Computed values

DFT (r2SCAN) predicts that the inner-shell 3d electrons of Sr atoms in Sr3P2F in C2/c, monoclinic (reference: strontium, in space group 225) has a binding energy below the valence band edge of 132.98 eV, a core-level shift (CLS) of -1.22 eV, a core-level shift excluding final-state screening of -2.14 eV and a BE shift due to core-hole screening of 0.93 eV. hybrid DFT (HSE06) gives the inner-shell 4f7/2 electrons of Bi atoms in tetradymite-type Bi2TeSe2 a binding energy below the valence band edge of 156.08 eV. DFT (r2SCAN) gives the inner-shell 1s electrons of O atoms in hexagonal NiSrO3 in P63/mmc, hexagonal (reference: IrO2, in space group 136) a binding energy below the valence band edge of 528.03 eV, a core-level shift (CLS) of -1.97 eV, a core-level shift excluding final-state screening of -2.59 eV and a BE shift due to core-hole screening of 0.62 eV. DFT (r2SCAN) predicts that the inner-shell 1s electrons of O atoms in Nb2BaO6 in Pbam, orthorhombic (reference: IrO2, in space group 136) has a binding energy below the valence band edge of 527.90 eV, a core-level shift (CLS) of -2.10 eV, a core-level shift excluding final-state screening of -3.30 eV and a BE shift due to core-hole screening of 1.21 eV. r2SCAN+U gives the V 2p3/2 core level of Ta2VO6 in P42/mnm a binding energy below the valence band edge of 514.84 eV. DFT (r2SCAN) gives the inner-shell 4f electrons of Hf atoms in ordered BaHf0.25Ti0.75O3 in I4mm, tetragonal (reference: hafnium, in space group 194) a binding energy below the valence band edge of 13.93 eV, a core-level shift (CLS) of -0.27 eV, a core-level shift excluding final-state screening of -2.02 eV and a BE shift due to core-hole screening of 1.75 eV. hybrid DFT (HSE06) predicts that the inner-shell 2p3/2 electrons of Cu atoms in stannite SnMnCu2S4 has a binding energy below the valence band edge of 929.39 eV. hybrid DFT (HSE06) gives the inner-shell 1s electrons of O atoms in Te4O9 in R-3, rhombohedral a binding energy below the valence band edge of 527.36 eV.